1. Fe13Ge3 (Pm-3m): r²SCAN+rVV10 density of states within about 0.4 eV of the Fermi level 0.646 states/eV per atom, spin polarisation near the Fermi level -43.04 %, largest spin moment on one atom 2.863 μB
2. orthorhombic ordered Ta<sub>0.5</sub>Nb<sub>2.5</sub>Co<sub>2</sub>Ni (Imm2): PBEsol density of states within about 0.4 eV of the Fermi level 1.026 states/eV per atom, spin polarisation near the Fermi level 0.74 %, largest spin moment on one atom 0.128 μB
3. SrPt4ZnSb (P-1), neutral Zn vacancy, 42-atom cell: HSE06 density of states within about 0.4 eV of the Fermi level 0.237 states/eV per atom
4. orthorhombic Ir<sub>7</sub>Nb<sub>5</sub> (Pmm2): PBEsol density of states within about 0.4 eV of the Fermi level 0.808 states/eV per atom